r2SCAN run on CsPb2Ta3O10 (P4/mmm) (remark: or more) finished: electron effective mass in the heaviest direction = 50 m0, maximum eigenvalue of the hole effective-mass tensor = 50 m0
a calculation of effective masses (r2SCAN on HSE06's structure, without spin-orbit coupling) run on KLaTiO4 (P4/nmm) (remark: or more) finished: electron effective mass in the heaviest direction = 50 m0
a calculation of effective masses (r2SCAN on HSE06+D3's structure, without spin-orbit coupling) run on TaNbO4Cl2 (Pm) (remark: or more) finished: electron effective mass in the heaviest direction = 50 m0
a calculation of effective masses (r2SCAN on HSE06's structure, without spin-orbit coupling) run on NaLaTiO4 (P4/nmm) (remark: or more) finished: electron effective mass in the heaviest direction = 50 m0, maximum eigenvalue of the hole effective-mass tensor = 50 m0